First-principles data

crystal; symmetry; theory; result
LiAcNbN3; C2/c; r2SCAN shifted to the HSE06 gap; "theoretical absorption threshold measured from the band-gap energy 0.59 eV; direct absorption onset at α = 10 μm⁻¹ 2.76 eV; direct contribution to the absorption coefficient at 589 nm 0.00 per μm; limiting efficiency of a 0.5-micrometre-thick solar cell based on the direct absorption spectrum 11.7 %"
C24H16Cd2N18; P-1; r2SCAN+rVV10 shifted to the HSE06 gap; "theoretical absorption threshold measured from the band-gap energy 0.14 eV; direct contribution to the absorption coefficient at 589 nm 0.00 per μm; limiting efficiency of a 0.5-micrometre-thick solar cell based on the direct absorption spectrum 6.6 %"
Ge2SeS; R3m; r2SCAN+rVV10 shifted to the HSE06 gap; "theoretical absorption threshold measured from the band-gap energy 1.10 eV; direct absorption onset at α = 10 μm⁻¹ 2.42 eV; direct contribution to the absorption coefficient at 589 nm 1.6 per μm; limiting efficiency of a 0.5-micrometre-thick solar cell based on the direct absorption spectrum 6.8 %"
TlAuH2F8; P-1; r2SCAN+rVV10 shifted to the HSE06 gap; "theoretical absorption threshold measured from the band-gap energy 1.09 eV; direct absorption onset at α = 10 μm⁻¹ 5.47 eV; direct contribution to the absorption coefficient at 589 nm 0.00 per μm; limiting efficiency of a 0.5-micrometre-thick solar cell based on the direct absorption spectrum 3.8 %"
CsKMoSe4; P21/m; r2SCAN+rVV10 shifted to the HSE06 gap; "theoretical absorption threshold measured from the band-gap energy 0.09 eV; direct absorption onset at α = 10 μm⁻¹ 2.11 eV; direct contribution to the absorption coefficient at 589 nm 10 per μm; limiting efficiency of a 0.5-micrometre-thick solar cell based on the direct absorption spectrum 24.5 %"
TlReF6; C2/m; r2SCAN shifted to the HSE06 gap; "theoretical absorption threshold measured from the band-gap energy 0.07 eV; direct absorption onset at α = 10 μm⁻¹ 2.00 eV; direct contribution to the absorption coefficient at 589 nm 13 per μm; limiting efficiency of a 0.5-micrometre-thick solar cell based on the direct absorption spectrum 8.7 %"
HgCd2Te3; Cc; r2SCAN+rVV10 shifted to the HSE06 gap; "theoretical absorption threshold measured from the band-gap energy 0.03 eV; direct absorption onset at α = 10 μm⁻¹ 2.26 eV; direct contribution to the absorption coefficient at 589 nm 8.2 per μm; limiting efficiency of a 0.5-micrometre-thick solar cell based on the direct absorption spectrum 30.0 %"
BaYCuCoO5; P4mm; r2SCAN+U shifted to the HSE06 gap; "theoretical absorption threshold measured from the band-gap energy 0.18 eV; direct absorption onset at α = 10 μm⁻¹ 2.70 eV; direct contribution to the absorption coefficient at 589 nm 0.00 per μm; limiting efficiency of a 0.5-micrometre-thick solar cell based on the direct absorption spectrum 8.9 %"
FeTi(PO4)2; P1; r2SCAN+U shifted to the HSE06 gap; "theoretical absorption threshold measured from the band-gap energy 0.01 eV; direct contribution to the absorption coefficient at 589 nm 0.00 per μm; limiting efficiency of a 0.5-micrometre-thick solar cell based on the direct absorption spectrum 13.1 %"
KLiSnS2; C2/m; r2SCAN+rVV10 shifted to the HSE06 gap; "theoretical absorption threshold measured from the band-gap energy 0.11 eV; direct absorption onset at α = 10 μm⁻¹ 3.36 eV; direct contribution to the absorption coefficient at 589 nm 0.00 per μm; limiting efficiency of a 0.5-micrometre-thick solar cell based on the direct absorption spectrum 10.8 %"
CdPuCl6; C2/m; r2SCAN+rVV10 shifted to the HSE06 gap; "theoretical absorption threshold measured from the band-gap energy 0.04 eV; direct absorption onset at α = 10 μm⁻¹ 3.46 eV; direct contribution to the absorption coefficient at 589 nm 0.00 per μm; limiting efficiency of a 0.5-micrometre-thick solar cell based on the direct absorption spectrum 9.3 %"
CuZnGaSe3; Cm; r2SCAN shifted to the HSE06 gap; "theoretical absorption threshold measured from the band-gap energy 0.12 eV; direct absorption onset at α = 10 μm⁻¹ 2.55 eV; direct contribution to the absorption coefficient at 589 nm 7.0 per μm; limiting efficiency of a 0.5-micrometre-thick solar cell based on the direct absorption spectrum 28.8 %"
K2PdBr4Cl2; C2/m; r2SCAN+rVV10 shifted to the HSE06 gap; "theoretical absorption threshold measured from the band-gap energy 0.60 eV; direct absorption onset at α = 10 μm⁻¹ 2.34 eV; direct contribution to the absorption coefficient at 589 nm 2.3 per μm; limiting efficiency of a 0.5-micrometre-thick solar cell based on the direct absorption spectrum 14.9 %"
Ag2PbGeS4; Ama2; r2SCAN shifted to the HSE06 gap + spin-orbit coupling; "theoretical absorption threshold measured from the band-gap energy 0.11 eV; direct absorption onset at α = 10 μm⁻¹ 2.71 eV; direct contribution to the absorption coefficient at 589 nm 2.4 per μm; limiting efficiency of a 0.5-micrometre-thick solar cell based on the direct absorption spectrum 21.7 %"
YZrIrO6; P-31c; r2SCAN shifted to the HSE06 gap; "theoretical absorption threshold measured from the band-gap energy 0.01 eV; direct absorption onset at α = 10 μm⁻¹ 1.61 eV; direct contribution to the absorption coefficient at 589 nm 15 per μm; limiting efficiency of a 0.5-micrometre-thick solar cell based on the direct absorption spectrum 29.6 %"
K2BaNp2S7; I4/mmm; r2SCAN+rVV10 shifted to the HSE06 gap; "theoretical absorption threshold measured from the band-gap energy 0.00 eV; direct absorption onset at α = 10 μm⁻¹ 1.42 eV; direct contribution to the absorption coefficient at 589 nm 13 per μm; limiting efficiency of a 0.5-micrometre-thick solar cell based on the direct absorption spectrum 32.9 %"
Cs3LiPa2Se6; C2/m; r2SCAN+rVV10 shifted to the HSE06 gap; "theoretical absorption threshold measured from the band-gap energy 0.07 eV; direct absorption onset at α = 10 μm⁻¹ 4.28 eV; direct contribution to the absorption coefficient at 589 nm 0.00 per μm; limiting efficiency of a 0.5-micrometre-thick solar cell based on the direct absorption spectrum 12.1 %"
K2GeBr2Cl2; I4/mmm; r2SCAN+rVV10 shifted to the HSE06 gap; "theoretical absorption threshold measured from the band-gap energy 0.00 eV; direct absorption onset at α = 10 μm⁻¹ 2.04 eV; direct contribution to the absorption coefficient at 589 nm 11 per μm; limiting efficiency of a 0.5-micrometre-thick solar cell based on the direct absorption spectrum 24.3 %"
K2GaSbBr6; R3; r2SCAN+rVV10 shifted to the HSE06 gap; "theoretical absorption threshold measured from the band-gap energy 0.04 eV; direct absorption onset at α = 10 μm⁻¹ 2.17 eV; direct contribution to the absorption coefficient at 589 nm 8.9 per μm; limiting efficiency of a 0.5-micrometre-thick solar cell based on the direct absorption spectrum 31.8 %"
NpGeI6; C2/m; r2SCAN+rVV10 shifted to the HSE06 gap; "theoretical absorption threshold measured from the band-gap energy 0.16 eV; direct absorption onset at α = 10 μm⁻¹ 2.07 eV; direct contribution to the absorption coefficient at 589 nm 12 per μm; limiting efficiency of a 0.5-micrometre-thick solar cell based on the direct absorption spectrum 26.3 %"
HfP2S8; C2/m; r2SCAN+rVV10 shifted to the HSE06 gap; "theoretical absorption threshold measured from the band-gap energy 0.83 eV; direct absorption onset at α = 10 μm⁻¹ 3.22 eV; direct contribution to the absorption coefficient at 589 nm 0.20 per μm; limiting efficiency of a 0.5-micrometre-thick solar cell based on the direct absorption spectrum 9.2 %"
BaGdAuS3; Cmcm; r2SCAN shifted to the HSE06 gap; "theoretical absorption threshold measured from the band-gap energy 0.29 eV; direct absorption onset at α = 10 μm⁻¹ 3.24 eV; direct contribution to the absorption coefficient at 589 nm 0.00 per μm; limiting efficiency of a 0.5-micrometre-thick solar cell based on the direct absorption spectrum 6.9 %"
Rb3WI2F6; C2/m; r2SCAN+U shifted to the HSE06 gap; "theoretical absorption threshold measured from the band-gap energy 2.57 eV; direct absorption onset at α = 10 μm⁻¹ 6.07 eV; direct contribution to the absorption coefficient at 589 nm 0.00 per μm; limiting efficiency of a 0.5-micrometre-thick solar cell based on the direct absorption spectrum 2.8 %"
Cr3TeO8; P63mc; r2SCAN+U shifted to the HSE06 gap; "theoretical absorption threshold measured from the band-gap energy 0.18 eV; direct absorption onset at α = 10 μm⁻¹ 1.56 eV; direct contribution to the absorption coefficient at 589 nm 22 per μm; limiting efficiency of a 0.5-micrometre-thick solar cell based on the direct absorption spectrum 23.9 %"